ScRhGe in P-62m, [11-20] axis strained uniaxially by +1.6%
functional: HSE06
volume: 16.4 Å³/atom